Simulation summary

| Crystal | Space group | Functional | Remark | Highest polar longitudinal frequency [cm-1] |
|---|---|---|---|---|
| As₄BeMgSi₂ | I4̄, #82 | r2SCAN | - | 482 |
| orthorhombic bismuth manganite | - | r2SCAN+U and HSE06 | - | 661 |
| C₈H₆CdCl₂N₄ | Cmcm, #63 | r2SCAN and r2SCAN+rVV10 | has imaginary modes | 3231 |
| NiO₈P₂V | P2₁/m, #11 | PBEsol+U | - | 1269 |
| AlGeSe | R3̄m, #166 | r2SCAN and r2SCAN+rVV10 | - | 416 |
| orthorhombic Y2Mo3O12 | Pbcn | r2SCAN | - | 992 |
| FeSi-type OsSi | P213 | r2SCAN | - | 506 |
| S₃Sr₂Zn | Pnma, #62 | r2SCAN | - | 331 |
| Ba₃IrO₆ | C2/m, #12 | PBEsol+U | - | 656 |
| defect chalcopyrite cadmium indium telluride | I4̄, #82 | r2SCAN and r2SCAN+rVV10 | - | 185 |
| K4Fe2O5 | P21/c | r2SCAN+U and HSE06 | - | 715 |
| Mn2GeSe4 | Pnma | r2SCAN and PBEsol+U | - | 304 |